## tungsten aluminum silicide (W3Al2Si4) (space group C2, #5), (001) surface plane
the study of adsorption in HSE06+D4 (starting from r²SCAN's structures) results
E_ads(O) from HSE06+D4: -1.36 eV

## samarium gallium telluride (Sm2Ga2Te) (space group R-3m, #166), (01-15) surface plane
the study of adsorption in HSE06+D4 (starting from r²SCAN's structures) results
E_ads(O) from HSE06+D4: -1.46 eV
E_ads(S) from HSE06+D4: -2.42 eV
difference in adsorption energies ΔE_ads(O) − ΔE_ads(S) from D4-corrected HSE06: 0.957 eV